DFT results

Calculations on Li2RaSnSe4 in I-42m with r2SCAN meta-GGA yield a cell volume V of 453.4 Å³ and a number of atoms in the cell of 16.